{"formula": "dysprosium tin carbide Dy3SnC", "sg": "Pm-3m, no. 221", "xc": "r²SCAN", "remark": "4f moments left out", "magnetic moment per formula unit [μB]": 0.00}
{"formula": "cesium scandium tin selenide CsScSnSe4", "sg": "Pm, no. 6", "xc": "r2SCAN+rVV10", "magnetic moment per formula unit [μB]": 0.00}
{"formula": "gamma-LiAlO2", "xc": "r²SCAN", "magnetic moment per formula unit [μB]": 0.00}
{"formula": "cubic perovskite KNbO3", "xc": "PBE", "magnetic moment per formula unit [μB]": 0.00}
{"formula": "Co-Pd-Ni compound CoPd3Ni4", "sg": "I4/mmm, no. 139", "xc": "PBEsol", "magnetic moment per formula unit [μB]": 5.51}
{"formula": "Au6SeS3", "sg": "Cm, no. 8", "xc": "r2SCAN+D4", "magnetic moment per formula unit [μB]": 0.00}
{"formula": "NaReH2Cl8", "sg": "P-1", "xc": "r2SCAN+rVV10", "magnetic moment per formula unit [μB]": 0.00}
{"formula": "CsHf12Sb6P6Te3", "sg": "P31m, no. 157", "xc": "r2SCAN+rVV10", "magnetic moment per formula unit [μB]": 0.00}
{"formula": "Sb2TaMoO8", "sg": "I-4", "xc": "RPBE", "remark": "another spin order may be lower", "magnetic moment per formula unit [μB]": 0.99}
{"formula": "Be13C5N2", "sg": "Pnnm, no. 58", "xc": "r²SCAN", "magnetic moment per formula unit [μB]": 0.00}
{"formula": "Cu-Co-Ni compound CuCo2Ni", "sg": "Pmm2, no. 25", "xc": "PBE", "remark": "another spin order may be lower", "magnetic moment per formula unit [μB]": 4.09}
{"formula": "Mn2SeS", "sg": "Pmmn, no. 59", "xc": "r²SCAN", "magnetic moment per formula unit [μB]": 0.00}
{"formula": "Co2TeO6", "sg": "P-31m, no. 162", "xc": "r²SCAN", "magnetic moment per formula unit [μB]": 0.00}
{"formula": "layered perovskite Rb2MnF4", "xc": "AM05", "remark": "not the ground state", "magnetic moment per formula unit [μB]": 5.00}
{"formula": "Na14LiCuSi16O16N16", "sg": "P1, no. 1", "xc": "r²SCAN", "magnetic moment per formula unit [μB]": 0.00}
{"formula": "calcium vanadium oxide Ca2V2O7", "sg": "P-1, no. 2", "xc": "r²SCAN", "magnetic moment per formula unit [μB]": 0.00}